Compound & Space group & Method & Remark & Result \\
\hline
FePb2TaO6 & Fm-3m & MACE-MPA-0 (machine-learned potential) & - & unit cell volume 532.4 Å³; number of formula units Z 4 \\
InZr4N3 & P63/mmc & r²SCAN & - & unit cell volume (16 atoms) 235.5 Å³ \\
Zr2Co & I4/mcm & SCAN+rVV10 & - & unit cell volume (12 atoms) 217.1 Å³; volume per atom 18.10 Å³ \\
Sc4CoGa3 & Pmm2 & PET-OMat-S (machine-learned potential) & - & volume of the conventional unit cell 150.6 Å³; number of formula units Z 1 \\
hafnium titanium niobium nitride (Hf$_2$TiNbN$_4$) & P2/m & GGA-PBEsol & - & unit-cell volume (8 atoms) 85.55 Å³ \\
NbW2ReS8 & Pmm2 & GFN1-xTB (tight binding) & doubtful: it relaxed to a cell whose proportions differ from the given one's by over 8% & unit cell volume (12 atoms) 197.7 Å³ \\
Nb5VMo6Si4 & C2 & PET-MAD-S 1.6 (machine-learned potential) & - & unit-cell volume (Z = 2) 486.5 Å³ \\
cesium palladium selenide (Cs$_2$Pd$_3$Se$_4$) & Fmmm & GGA-PBEsol & - & volume of the unit cell 1018 Å³; number of formula units Z 4 \\
Ru2InSn & P4/mmm & HSE & - & volume of the conventional unit cell 64.48 Å³; number of formula units Z 1 \\
Ge1 O6 Ru2 & Cmmm & r²SCAN & - & unit cell volume 366.5 Å³; number of atoms in the cell 36 \\
wurtzite-derived zinc silicon nitride & - & GGA-PBEsol & - & conventional cell volume 164.0 Å³; number of formula units Z 4 \\
As1 Se2 Si1 Zr2 & P-4m2 & r²SCAN+rVV10 & - & cell volume (6 atoms) 113.6 Å³ \\
Ta2NbCo9 & R3m & MACE-MPA-0 (machine-learned potential) & - & cell volume V (hexagonal axes) 438.8 Å³; number of formula units Z 3 \\
Pd7AuGe2 & I4/mmm & r²SCAN & - & volume of the conventional unit cell (Z = 2) 320.6 Å³; volume per atom 16.03 Å³ \\
Lu4CuIn3 & P4/mmm & r²SCAN & - & cell volume V 186.5 Å³; number of formula units Z 1; volume per atom 23.32 Å³ \\
Bi1 Ge4 Te5 & Immm & r²SCAN+rVV10 & - & unit cell volume (Z = 2) 550.8 Å³ \\
Na6PBi & P-6m2 & RPBE & - & cell volume V (Z = 1) 232.4 Å³ \\
LaYCrO6 & P1 & r²SCAN & - & conventional cell volume 251.5 Å³; number of atoms in the cell 18 \\
Ba2SrBi2 & P-3m1 & r²SCAN & - & unit cell volume (Z = 1) 226.6 Å³; volume per atom 45.32 Å³ \\
Cd2 S1 Se1 & I-42d & r²SCAN & - & volume of the conventional unit cell 433.9 Å³; number of atoms in the cell 16; volume per atom 27.12 Å³ \\
rubidium yttrium fluoride (Rb$_3$YF$_6$) & Fm-3m & r²SCAN+rVV10 & - & conventional cell volume (Z = 4) 857.2 Å³ \\
CaMg$_9$Zn$_2$ intermetallic & I4$_1$/amd & r²SCAN & - & volume of the unit cell 1081 Å³; number of atoms in the cell 48 \\
magnesium zinc selenide (MgZn$_4$Se$_5$) & R3m & rev-vdW-DF2 & - & cell volume V (hexagonal axes) 725.8 Å³; number of formula units Z 3 \\
Ag$_3$CuAl$_3$ intermetallic & I4mm & r²SCAN+rVV10 & - & cell volume 213.9 Å³; number of formula units Z 2 \\